Calculations on Zn2GeSiAs4 in I-42m with r²SCAN shifted to the HSE06 gap yield a calculated absorption onset relative to the band gap of 0.17 eV, a lowest photon energy with direct absorption coefficient α_dir ≥ 10 μm⁻¹ of 1.61 eV, a coefficient of direct absorption for 589 nm light of 13 per μm and an ideal PCE at 0.5 μm absorber thickness (direct transitions only) of 10.7 %. Calculations on Cu₅ZnAl₂ intermetallic in P4/mmm, no. 123 with r²SCAN yield an average Bader charge of Cu of -0.64 e, an average Bader charge of Zn of 0.08 e and an average Bader charge of Al of 1.56 e. With r²SCAN+rVV10, we obtain for Sr₅SbP₂ in I4/mcm, no. 140 an occupation n_5s per Sb atom of 1.8, a Sb 5s-band center vs. VBM (occupied states) of -8.79 eV, an occupation n_5p per Sb atom of 4.9, a Sb 5p-band center vs. VBM (occupied states) of -1.93 eV, an occupation n_3p per P atom of 4.9 and a P 3p-band center vs. VBM (occupied states) of -1.97 eV. With GGA-PBEsol, we obtain for PuIn₂ intermetallic in Fd3̄m, no. 227 (remark: without LO-TO splitting) a top zone-centre optical mode of 220 cm⁻¹. With r²SCAN, we obtain for UPuFeIr intermetallic in F4̄3m, no. 216 a saturation magnetic polarisation Js of 0.56 T and a spin polarization ratio at the Fermi level of 51 %. Calculations on BaAu₂Ga₂Sn intermetallic in P3̄m1, no. 164 with r²SCAN yield a reflectivity at 450 nm of 62 %, a reflectivity at 550 nm of 65 %, a reflectivity at 633 nm of 68 % and a reflectivity at 650 nm of 69 %. Calculations on Sr2ScRh4As3 in P-4m2 with r²SCAN yield an electric field gradient (EFG) Vzz at strontium nuclei of 2.51 ×10²¹ V/m², a ηQ(Sr) of 0.25, a Sr quadrupolar coupling constant CQ (absolute value) of 18.5 MHz, a frequency of the uppermost Sr NQR line of 3.07 MHz, an electric field gradient (EFG) Vzz at scandium nuclei of 2.18 ×10²¹ V/m² and a ηQ(Sc) of 0.00. Calculations on ordered Hf₀.₅Ti₀.₅S₂ in C2/m, no. 12 (T = 300 K) with r²SCAN+rVV10 yield a κ-weighted median phonon group velocity for transport along the most conductive direction of 2.8 km s⁻¹ and a median heat-carrier lifetime in the most thermally conductive direction of 9.6 ps.